When CaCo2Ge2 (I4/mmm) is calculated with PBEsol+DMFT, the electronic heat capacity coefficient is 6.265 mJ/(mol K²).